Calculated properties

Within r2SCAN+rVV10, monoclinic As4 Eu3 Ga2 [#15] is found to have a cell volume (36 atoms) of 909.0 Å³.
SI [Aea2] was studied in r2SCAN+D3(BJ), where its cell volume equals 529.0 Å³ and its number of atoms in the cell equals 16.
orthorhombic O4 Sn1 Zn2 [#55] was studied in DFT-r2SCAN, where its volume of the unit cell equals 161.6 Å³ and its number of atoms in the cell equals 14.
monoclinic O15 Ti8 [#12] was studied in DFT-r2SCAN, where its volume of the unit cell (92 atoms) equals 1053 Å³.
Within DFT-r2SCAN, tetragonal Au2 La1 Zn4 [#136] is found to have a volume of the unit cell (14 atoms) of 260.0 Å³.
Within PBE+D3(BJ), trigonal Bi2 Se1 Te1 [#156] is found to have a volume of the unit cell of 373.6 Å³ and a number of atoms in the cell of 12.
Ag5Cr2F12 [C2/m] was studied in r2SCAN+U, where its conventional cell volume equals 543.8 Å³ and its number of formula units Z equals 2.
Within r2SCAN+D3(BJ)-ATM, cubic V1 Zn3 [#221] is found to have a unit cell volume (Z = 1) of 53.37 Å³.
Within DFT-PBE, orthorhombic Hf2 S6 Ti1 [#71] is found to have a unit-cell volume of 347.3 Å³ and a number of formula units Z of 2.
Within MACE-MPA-0 (machine-learned potential), BaPdTe2O6 [C2/c] is found to have a volume of the conventional unit cell (Z = 4) of 753.0 Å³.
SnC [P63mc] was studied in DFT-PBE, where its unit-cell volume (Z = 4) equals 131.5 Å³.
Within PET-OMat-S (machine-learned potential), cubic Ge3 Nb1 [#223] is found to have a unit-cell volume of 137.8 Å³ and a number of atoms in the cell of 8.